DFT results

When tetragonal BiLa4Te7 (P-4m2, No. 115) is calculated with r2SCAN+rVV10, the average volume per atom is 32.0 Å³/atom.
When cubic Co6Hf2B (Fm-3m, No. 225) is calculated with MACE-MPA-0 (machine-learned potential), the average volume per atom is 12.0 Å³/atom.
When hexagonal Mn3N (P6322, No. 182) is calculated with r2SCAN meta-GGA, the average volume per atom is 11.8 Å³/atom.
We ran r2SCAN+U on orthorhombic CaNi2V2O18P4 (Pmc21, No. 26) and found that its average volume per atom is 12.4 Å³/atom.
We ran r2SCAN meta-GGA on tetragonal VSr2Se4 (I4/mmm, No. 139) and found that its average volume per atom is 26.5 Å³/atom.
We ran r2SCAN meta-GGA on tetragonal InNi2FeN (P4/mmm, No. 123) and found that its average volume per atom is 11.5 Å³/atom.
When tetragonal In4P3Bi (I-42m, No. 121) is calculated with GFN1-xTB (tight binding), the average volume per atom is 29.9 Å³/atom.
We ran WC on tetragonal GaNi2Zn (P4/mmm, No. 123) and found that its average volume per atom is 11.8 Å³/atom.
When hexagonal CuHfGe (P63/mmc, No. 194) is calculated with r2SCAN meta-GGA, the average volume per atom is 15.8 Å³/atom.
We ran r2SCAN+rVV10 on orthorhombic Ni3Cu3Pt2 (Fmmm, No. 69) and found that its average volume per atom is 12.0 Å³/atom.
When monoclinic GaY2LaO6 (P21, No. 4) is calculated with r2SCAN meta-GGA, the average volume per atom is 13.0 Å³/atom.
We ran r2SCAN meta-GGA on orthorhombic RuCuF5 (Imm2, No. 44) and found that its average volume per atom is 13.8 Å³/atom.